Calculated properties

We ran r²SCAN on the (112̄0) face of hexagonal HfMoP in P6̄2m, hexagonal (top layer a half layer of Mo, then Mo and, on the other side, top layer a half layer of Mo, then 3 P) and found that its mean surface energy γ is 2.65 J m-2 and its mean tensile surface stress τ (in-plane average) is 2.2 N/m.

We ran r2SCAN+rVV10 on 1L phosphorene contacted by zinc(0001) and found that its unrelaxed work of separation W_sep is 0.539 J m-2, its interlayer distance is 2.959 Å, its contact work function is 4.332 eV and its vacuum level shift on adding the 2D layer is 0.037 eV.

We ran r²SCAN on tetragonal Mn₆ZnSnN₂ in P4/mmm, tetragonal (remark: doubtful) and found that its V/N is 13 Å³/atom.

When the (20-1) surface of K2SmP2S7 in C2 (ending in S over SmS3) is calculated with r2SCAN+rVV10, the Δz of surface S (positive away from the slab center) is 0.11 Å.

When triclinic BaSrBiSbO₆ in P1̄, triclinic is calculated with r²SCAN, the C44 is 52.8 GPa, the C55 is 50.0 GPa, the C66 is 68.5 GPa, the C14 is -3.8 GPa, the C15 is -0.4 GPa and the C16 is 2.9 GPa.

We ran r2SCAN+rVV10 shifted to the HSE06 gap on tetragonal CsRb₂Ca₂Cl₇ in I4/mmm, tetragonal and found that its n(E ⊥ c) at 589 nm is 1.63 and its refractive index along the c axis at 589 nm is 1.64.

We ran r²SCAN on La2IrIn8 in P4/mmm and found that its L* is 84, its CIE 1976 a* coordinate is -2, its CIE b* is 6 and its CIE 1976 a,b chroma is 6.

When tetragonal ThRu₂Ge₂ in I4/mmm, tetragonal is calculated with r²SCAN, the number of electrons in occupied 4s states per Ge atom is 1.3, the band center ε_4s − EF of occupied Ge states is -9.43 eV, the number of electrons in occupied 4p states per Ge atom is 2.7 and the band center ε_4p − EF of occupied Ge states is -3.64 eV.

We ran r²SCAN on monoclinic KMgCuS₂ in P2/c, monoclinic (under 1.5 GPa) and found that its cell length a is 7.110 Å, its cell length b is 5.384 Å, its cell length c is 6.168 Å, its density is 2.856 g/cc, its average nearest-neighbor distance ⟨dNN⟩ is 2.418 Å and its shortest Mg–neighbor distance in the first coordination shell is 2.456 Å.

When rhombohedral Cd₄Zn₃S₆Se in R3m, rhombohedral is calculated with r²SCAN, the lowest zone-centre optic mode frequency (negative when imaginary) is 24.17 cm^-1.

We ran HSE on N vacancy in wurtzite AlN in P63mc (remark: at or just beyond a band edge in HSE06) and found that its charge-state transition level (2−/3−) referenced to the VBM is 5.86 eV and its charge-state transition level (2−/3−) under the CBM is -0.26 eV.

We ran r²SCAN on Sr2GeO4 in Ama2 and found that its constant-volume specific heat capacity at 298 K is 0.448 J/g·K.